Calculated properties

Calculations on BiCuRuO₅ (space group C2/c, no. 15) with r2SCAN+U yield a dNN(Ru–O) of 1.78 Å, a dNN(Cu–O) of 1.94 Å and a dNN(Bi–O) of 2.16 Å.